Computed values

| Compound | Functional | Remark | Vibrational entropy at 300 K [k_B per atom] | Zero-point energy [meV/atom] |
|---|---|---|---|---|
| melt-quenched amorphous Ca0.64Ti0.26La0.1 | DFT (r2SCAN) | a learned potential made the glass; the alloy has partly unmixed | 5.02 | 23.3 |
| amorphous Ag24Se76 | r2SCAN+rVV10 | a learned potential made the glass | 5.46 | 21.8 |
| glassy tin zinc oxide (Zn/(Sn+Zn) = 0.38) | r2SCAN+rVV10 | a learned potential made the glass | 2.53 | 65.3 |
| glassy tin zinc indium oxide (Zn/(Sn+Zn+In) = 0.14, In/(Sn+Zn+In) = 0.11) | r2SCAN+rVV10 | a learned potential made the glass | 2.43 | 67.0 |
| glassy Se0.81Ge0.19 | r2SCAN+rVV10 | a learned potential made the glass | 5.02 | 27.1 |
| glassy Se0.75Ge0.15Ga0.1 | r2SCAN+rVV10 | a learned potential made the glass | 4.91 | 27.4 |
| amorphous Sn52Ga27In11Zn10 oxide | r2SCAN+rVV10 | a learned potential made the glass | 2.41 | 67.8 |
| amorphous Ge29Si24Sb16Te31 | r2SCAN+rVV10 | a learned potential made the glass | 4.65 | 30.8 |
| glassy Al0.62B0.32Mg0.06O1.47 | r2SCAN+rVV10 | a learned potential made the glass | 1.55 | 103 |
| amorphous B58Si25H9C8 at 1.872 g/cm³ | r2SCAN+rVV10 | a learned potential made the glass | 1.30 | 115 |
| glassy silicon aluminum calcium oxynitride (Si0.68Al0.26Ca0.06O0.813N0.665) | r2SCAN+rVV10 | a learned potential made the glass | 1.48 | 102 |
| glassy In0.65Ge0.22Hf0.13O1.68 | r2SCAN+rVV10 | a learned potential made the glass | 2.59 | 65.4 |
| SiC:H glass (25 at.% Si, 48 at.% C and 27 at.% H, 2.115 g/cm3) | r2SCAN+rVV10 | a learned potential made the glass | 0.957 | 164 |
| glassy Te0.8Se0.15As0.05 | r2SCAN+rVV10 | a learned potential made the glass | 6.11 | 17.3 |
| melt-quenched amorphous Zr0.36Ir0.26Cu0.21Ta0.17 | DFT (r2SCAN) | a learned potential made the glass | 4.69 | 25.2 |
| glassy S0.58Ge0.26Te0.16 | r2SCAN+rVV10 | a learned potential made the glass | 4.08 | 38.7 |
| amorphous Hf60Sr35Sc5 oxide | r2SCAN+rVV10 | a learned potential made the glass | 2.72 | 61.1 |
| amorphous As33Se67 | r2SCAN+rVV10 | a learned potential made the glass | 5.12 | 25.7 |
| amorphous Ge13Te87 | r2SCAN+rVV10 | a learned potential made the glass | 6.05 | 17.8 |
| glassy Ge0.5Se0.27Te0.23 | r2SCAN+rVV10 | a learned potential made the glass | 5.12 | 23.8 |
| glassy Se0.53Sb0.29Te0.1Ge0.08 | r2SCAN+rVV10 | a learned potential made the glass | 5.36 | 22.6 |
| glassy Zr0.83Hf0.1Al0.07Ox | r2SCAN+rVV10 | a learned potential made the glass | 2.24 | 69.5 |
| amorphous As28Ge8Te40Se24 | r2SCAN+rVV10 | a learned potential made the glass | 5.41 | 22.8 |
| amorphous Al54B26Si20 oxide | r2SCAN+rVV10 | a learned potential made the glass | 1.61 | 104 |